crystal  symmetry  case  functional  result
Ag2MnP2S6  C2/c  -  r2SCAN+rVV10  Ag 4d electron count per atom (filled states) 9.8; DOS-weighted average of E − E_VBM over occupied Ag 4d states -3.35 eV; Mn 3d electron count per atom (filled states) 5.3; DOS-weighted average of E − E_VBM over occupied Mn 3d states -2.61 eV; P 3p electron count per atom (filled states) 2.9; S 3p electron count per atom (filled states) 4.7
corundum-type vanadium sesquioxide  -  ε_biax = -1% in the (11-20) plane  DFT-HSE06  net magnetic moment μ 0.8 μB per atom